CeYAsO2 (space group I4mm) | DFT-r2SCAN | in-plane (ab) hole effective mass: 0.52 m₀ | hole effective mass along [001]: 2.8 m₀
Mn3Co4Ga (space group I4/mmm), (001) slab, outermost layer 2 Co, subsurface 2 Mn | DFT-r2SCAN | work function: 4.20 eV